DFT results

DFT (PBEsol) gives CsInW₂O₈ (P3̄m1, no. 164) a unit cell volume (12 atoms) of 243.2 Å³.
HSE06+D3 predicts that CdAlSbTe (R3m, no. 160) has a unit-cell volume (hexagonal axes, Z = 3) of 365.4 Å³.
MACE-MPA-0 (machine-learned potential) gives Nb₂SbAu₉ (P3̄m1, no. 164) (remark: doubtful: it relaxed to a cell whose proportions differ from the given one's by over 8%) a unit cell volume (12 atoms) of 224.6 Å³ and a volume per atom of 18.72 Å³.
r2SCAN+U gives KLiNpBr₆ (P3̄1c, no. 163) a cell volume V of 634.5 Å³ and a number of formula units Z of 2.
rev-vdW-DF2 predicts that Hf₂S₂SeTe (Cm, no. 8) has a unit cell volume (12 atoms) of 300.9 Å³.
r2SCAN meta-GGA predicts that Mg6PdCu (I4/mmm) has a cell volume of 300.3 Å³ and a number of atoms in the cell of 16.
r2SCAN meta-GGA predicts that Tl₂Sb₂O(AsO₄)₂ (P2₁/c, no. 14) has a cell volume of 1159 Å³ and a number of formula units Z of 4.
DFT (PBE) gives LaLuAl₂O₆ (I4̄2m, no. 121) a unit cell volume of 211.9 Å³ and a number of atoms in the cell of 20.
r2SCAN meta-GGA predicts that Sr₂PdAg (P4/mmm, no. 123) has a volume of the conventional unit cell of 110.6 Å³ and a number of formula units Z of 1.
PET-OMat-S (machine-learned potential) gives Ni₂HgSn (P3̄m1, no. 164) a conventional cell volume of 210.6 Å³, a number of formula units Z of 3 and a volume per atom of 17.55 Å³.
HSE06 hybrid DFT gives Cu₂FeI₄ (I4̄2m, no. 121) a volume of the conventional unit cell of 461.7 Å³ and a number of formula units Z of 2.
HSE06 hybrid DFT gives MoTi₃C₂Si₂ (Pmm2, no. 25) a unit cell volume of 106.5 Å³ and a number of formula units Z of 1.
DFT (PBEsol) gives Ca₅MnSe₆ (C2/m, no. 12) a unit-cell volume (Z = 2) of 583.7 Å³.
r2SCAN meta-GGA predicts that HfTa₃Si₂ (Fmm2, no. 42) has a unit-cell volume (Z = 4) of 396.2 Å³.
HSE06 hybrid DFT predicts that ScAu₂ (I4/mmm, no. 139) has a unit cell volume (Z = 2) of 110.3 Å³ and a volume per atom of 18.38 Å³.
r2SCAN meta-GGA predicts that CaMg2Te3 (P63/mmc) has a unit cell volume (12 atoms) of 339.1 Å³.
HSE06 hybrid DFT predicts that W₂IrNi (P4/mmm, no. 123) has a volume of the unit cell of 55.70 Å³ and a number of atoms in the cell of 4.
r2SCAN meta-GGA gives TaFeSb (Pnma, no. 62) a cell volume V of 204.0 Å³ and a number of formula units Z of 4.
DFT (PBE) gives TaPtGa (F4̄3m, no. 216) a unit cell volume (12 atoms) of 222.6 Å³ and a volume per atom of 18.55 Å³.
DFT (PBEsol) gives VNb2TaO8 (Cmm2) a unit-cell volume of 271.4 Å³ and a number of formula units Z of 2.
HISS predicts that Hf₆NiAs₂ (P6̄2m, no. 189) has a unit cell volume (9 atoms) of 167.9 Å³.
r2SCAN meta-GGA gives Pb₂Sn₂SeTe₃ (Pmmm, no. 47) a volume of the unit cell of 258.5 Å³ and a number of atoms in the cell of 8.
SevenNet-l3i5 (machine-learned potential) gives TiZnGa₂ (P4/mmm, no. 123) a unit cell volume of 61.48 Å³, a number of formula units Z of 1 and a volume per atom of 15.37 Å³.
r2SCAN meta-GGA gives Fe₅AlSi₄ (R3̄m, no. 166) a volume of the conventional unit cell (hexagonal axes, 30 atoms) of 309.6 Å³.